Simulation summary

Crystal & Symmetry & Functional & Density of states at the Fermi energy including spin-orbit interaction [per eV per atom] \\
\hline
MnTi2Te4 & C2/m & DFT (r2SCAN) & 0.21 \\